rhombohedral ZnCr2TiO6 (zinc chromium titanium oxide) (R3, no. 146); r2SCAN+U shifted to the HSE06 gap; absorption threshold for vertical transitions at α = 1 μm⁻¹: 4.00 eV; calculated absorption onset energy minus bandgap: 0.19 eV; absorption threshold for vertical transitions at α = 10 μm⁻¹: 4.28 eV; α at 589 nm (direct transitions only): 0.00 per μm; ideal PCE at 0.5 μm absorber thickness (direct transitions only): 0.0 %
triclinic C16H18Cl2N2Pd (P-1, no. 2); r2SCAN+rVV10 shifted to the HSE06 gap; absorption threshold for vertical transitions at α = 1 μm⁻¹: 3.48 eV; calculated absorption onset energy minus bandgap: 0.10 eV; absorption threshold for vertical transitions at α = 10 μm⁻¹: 3.54 eV; α at 589 nm (direct transitions only): 0.00 per μm; ideal PCE at 0.5 μm absorber thickness (direct transitions only): 1.4 %
CsYFeCl6 (C2); r2SCAN+U+rVV10 shifted to the HSE06 gap; absorption threshold for vertical transitions at α = 1 μm⁻¹: 5.30 eV; calculated absorption onset energy minus bandgap: 1.44 eV; absorption threshold for vertical transitions at α = 10 μm⁻¹: 5.78 eV; α at 589 nm (direct transitions only): 0.00 per μm; ideal PCE at 0.5 μm absorber thickness (direct transitions only): 0.0 %
monoclinic BaMgMoF7 (barium magnesium molybdenum fluoride) (P21/c, no. 14); r2SCAN+U shifted to the HSE06 gap; absorption threshold for vertical transitions at α = 1 μm⁻¹: 6.74 eV; calculated absorption onset energy minus bandgap: 2.13 eV; absorption threshold for vertical transitions at α = 10 μm⁻¹: 7.76 eV; α at 589 nm (direct transitions only): 0.00 per μm; ideal PCE at 0.5 μm absorber thickness (direct transitions only): 0.0 %
monoclinic SmNbO4 (samarium niobate) (C2/c, no. 15); r2SCAN shifted to the HSE06 gap (remark: 4f levels left out); absorption threshold for vertical transitions at α = 1 μm⁻¹: 5.37 eV; calculated absorption onset energy minus bandgap: 0.12 eV; absorption threshold for vertical transitions at α = 10 μm⁻¹: 5.73 eV; α at 589 nm (direct transitions only): 0.00 per μm; ideal PCE at 0.5 μm absorber thickness (direct transitions only): 0.0 %
monoclinic C6H18I4N2Pb (P21/c, no. 14); r2SCAN+rVV10 shifted to the HSE06 gap; absorption threshold for vertical transitions at α = 1 μm⁻¹: 2.81 eV; calculated absorption onset energy minus bandgap: 0.01 eV; absorption threshold for vertical transitions at α = 10 μm⁻¹: 3.43 eV; α at 589 nm (direct transitions only): 0.00 per μm; ideal PCE at 0.5 μm absorber thickness (direct transitions only): 6.6 %
triclinic Mg2Ta2O7 (magnesium tantalum oxide) (P-1, no. 2); r2SCAN shifted to the HSE06 gap; absorption threshold for vertical transitions at α = 1 μm⁻¹: 5.83 eV; calculated absorption onset energy minus bandgap: 0.25 eV; absorption threshold for vertical transitions at α = 10 μm⁻¹: 5.96 eV; α at 589 nm (direct transitions only): 0.00 per μm; ideal PCE at 0.5 μm absorber thickness (direct transitions only): 0.0 %
triclinic BaAsF5 (P-1, no. 2); r2SCAN shifted to the HSE06 gap; absorption threshold for vertical transitions at α = 1 μm⁻¹: 7.10 eV; calculated absorption onset energy minus bandgap: 0.12 eV; absorption threshold for vertical transitions at α = 10 μm⁻¹: 7.10 eV; α at 589 nm (direct transitions only): 0.00 per μm; ideal PCE at 0.5 μm absorber thickness (direct transitions only): 0.0 %
Sr2CdO2Br2 (C2/m); r2SCAN shifted to the HSE06 gap; absorption threshold for vertical transitions at α = 1 μm⁻¹: 4.74 eV; calculated absorption onset energy minus bandgap: 0.28 eV; absorption threshold for vertical transitions at α = 10 μm⁻¹: 5.46 eV; α at 589 nm (direct transitions only): 0.00 per μm; ideal PCE at 0.5 μm absorber thickness (direct transitions only): 0.0 %
C12H12N2O8S (P-1); r2SCAN+rVV10 shifted to the HSE06 gap; absorption threshold for vertical transitions at α = 1 μm⁻¹: 4.40 eV; calculated absorption onset energy minus bandgap: 0.24 eV; absorption threshold for vertical transitions at α = 10 μm⁻¹: 5.27 eV; α at 589 nm (direct transitions only): 0.00 per μm; ideal PCE at 0.5 μm absorber thickness (direct transitions only): 0.0 %
monoclinic C10H16Br4Se (C2/c, no. 15); r2SCAN+rVV10 shifted to the HSE06 gap; absorption threshold for vertical transitions at α = 1 μm⁻¹: 3.86 eV; calculated absorption onset energy minus bandgap: 0.03 eV; absorption threshold for vertical transitions at α = 10 μm⁻¹: 3.90 eV; α at 589 nm (direct transitions only): 0.00 per μm; ideal PCE at 0.5 μm absorber thickness (direct transitions only): 0.2 %
monoclinic C16H14BN6Tl (P21, no. 4); r2SCAN+rVV10 shifted to the HSE06 gap; absorption threshold for vertical transitions at α = 1 μm⁻¹: 4.03 eV; calculated absorption onset energy minus bandgap: 0.03 eV; absorption threshold for vertical transitions at α = 10 μm⁻¹: 4.08 eV; α at 589 nm (direct transitions only): 0.00 per μm; ideal PCE at 0.5 μm absorber thickness (direct transitions only): 0.0 %